Calculated properties

At the r2SCAN with spin–orbit coupling level, hole-type charge carriers in P2 S7 in P$\bar{1}$, #2 shows a highest power factor over relaxation time (300 K) of 7.9 ×10¹⁰ W/(m K² s) and a highest power factor over relaxation time (600 K) of 13 ×10¹⁰ W/(m K² s).
According to hybrid DFT (HSE06), a Cs-on-Hg antisite defect ($\mathrm{Cs_{Hg}}$) in Cs1 Hg1 Li1 S2 in Cmme, #67 has a transition level above valence band (+1/0) of 0.47 eV, a transition level below conduction band (+1/0) of 3.02 eV, a transition level above valence band (0/-1) of 1.51 eV and a transition level below conduction band (0/-1) of 1.98 eV.
At the r2SCAN+rVV10 level, Ag1 Cs1 Pa1 Se4 in P2$_{1}$/m, #11 shows a volume of 28.3 Å³/atom.
According to r2SCAN+rVV10, a self-trapped electron in Ge3TeSe2 in P3m1 (remark: no self-trapped carrier was found) has a trapping energy of 0.00 eV.
At the MACE-MPA-0 (machine-learned potential) level, Ba2 Mg2 O1 P2 in I4/mmm, #139 shows a formation energy of -1.40 eV/atom.
At the r2SCAN with HSE06 band edges level, B on Dy's site in Dy2O3 in Ia-3 (site 8a at 0 0 0) (remark: 4f levels left out) shows a transition level above valence band (+1/0) of 1.33 eV, a transition level below conduction band (+1/0) of 4.16 eV, a transition level above valence band (0/-1) of 5.04 eV and a transition level below conduction band (0/-1) of 0.45 eV.
At the r2SCAN+rVV10 level, an Ag1 As1 Cu2 Te4(111) slab in I$\bar{4}$2m, #121 shows a surface energy of 0.44 J/m2.
According to DFT (r2SCAN), an antiperovskite Ti$_{3}$InN(111) slab (outermost layer N, subsurface Ti$_{3}$In) has a work function of 4.78 eV.